Calculated properties

* I4/mmm Ba2ZrO4(001)/Fm-3m GeTe(100) heterojunction: r2SCAN+rVV10 with HSE06 band edges valence offset (film less substrate) -4.46 eV, conduction offset (film less substrate) -0.13 eV
* SnCuAg2S4 [I-4]: r²SCAN volume 22.2 Å³ per atom
* Pd3CoY2 [R-3m]: MACE-MPA-0 (machine-learned potential) bulk modulus 110 GPa
* ordered Zr0.2Ti0.8C [C2/m]: r²SCAN energy of formation -0.94 eV per atom
* Al2Ge2O7 [C2/c], Ga(Ge) defect: r2SCAN with HSE06 band edges emission width at 300 K (electron capture at charge 0) 0.74 eV
* AlB2-type CrB2 [P6/mmm], +1.5% biaxial strain in the (11-20) plane: HSE06 computed band gap 0.00 eV [experimental value: unstrained CrB2 (P6/mmm): band gap 0 eV (a metal, no gap)]
* wurtzite magnesium telluride [P63mc], V(Te) defect, in the growth that favours it most: r2SCAN+rVV10 with HSE06 band edges (remark: further charges may be stable) formation energy with Fermi level at valence band top (charge +2) -1.39 eV, formation energy with Fermi level at valence band top (charge +1) 0.39 eV, formation energy with Fermi level at valence band top (charge 0) 1.98 eV, formation energy with Fermi level at valence band top (charge -1) 4.81 eV, formation energy with Fermi level at valence band top (charge -2) 8.23 eV, formation energy with Fermi level at valence band top (charge -3) 12.30 eV
* In4Bi3S10 [P-1], V(In) defect, site 2i at 0.13 0.88 0.06, in the growth that favours it most: r2SCAN with HSE06 band edges (remark: further charges may be stable) formation energy with Fermi level at valence band top (charge +3) 0.77 eV, formation energy with Fermi level at valence band top (charge +2) 1.44 eV, formation energy with Fermi level at valence band top (charge +1) 1.58 eV, formation energy with Fermi level at valence band top (charge 0) 2.43 eV, formation energy with Fermi level at valence band top (charge -1) 2.63 eV
* GaAgPdCa [R3m]: PET-OMAD-S (machine-learned potential) shear modulus (Hill average) 22.47 GPa, Young's modulus (Hill average) 59.02 GPa, elastic constant C11 119.9 GPa, elastic constant C12 70.59 GPa, elastic constant C13 27.82 GPa, elastic constant C33 51.00 GPa
* Zn2HgS3 [Fdd2], V(S) defect, site 16b at 0.02 0.42 0.62, in the growth that favours it most: r2SCAN with HSE06 band edges (remark: further charges may be stable) formation energy with Fermi level at valence band top (charge +2) -0.35 eV, formation energy with Fermi level at valence band top (charge 0) 1.34 eV
* Fe(110)/monolayer WS2 contact: r2SCAN+rVV10 unrelaxed work of separation 1.33 J/m², spacing 2.19 Å, work function of the contact 4.98 eV, change of vacuum level on adding the sheet -0.396 eV
* Y2SiO4S [Pbcm]: r²SCAN strongest infrared line 957 cm-1, strongest infrared line's intensity 922 km/mol, total infrared intensity 6328 km/mol, highest polar longitudinal frequency 1017 cm-1
* Pt7Fe3 [C2/m]: r²SCAN sizes of spin moments (with spin-orbit coupling, Fe) 3.40 μB, net spin moment (with spin-orbit coupling) 11.99 μB per formula unit
* InP5 [Pmc21], hole carriers: r2SCAN+SOC (remark: The undoped crystal's own electrons and holes change the coefficient by 10 μV/K or more up to 10¹⁸ per cm³ at 600 K and up to 10¹⁹ at 900 K, and the second set's often at heavier doping and lower temperature too. Those values hang on the gap, and on giving electrons and holes the same relaxation time. r2SCAN usually makes a gap too narrow. HSE06 gives these bands a gap of 0.90 eV) Seebeck coefficient at 600 K (doping 1e+18 per cm³) 577 μV/K, Seebeck coefficient at 600 K (doping 1e+19 per cm³) 433 μV/K, Seebeck coefficient at 600 K (doping 1e+20 per cm³) 243 μV/K, Seebeck coefficient at 600 K (doping 1e+21 per cm³) 97 μV/K
* rutile-type palladium(II) fluoride [P42/mnm]: r²SCAN (remark: without LO-TO splitting) top optical phonon 432 cm⁻¹
* ordered RuSb1.5P0.5 [Pm], at 300 K: r²SCAN lattice thermal conductivity within one 100 nm grain (a) 7.1 W/(m K), lattice thermal conductivity within one 100 nm grain (b) 11 W/(m K), lattice thermal conductivity within one 100 nm grain (c) 7.7 W/(m K)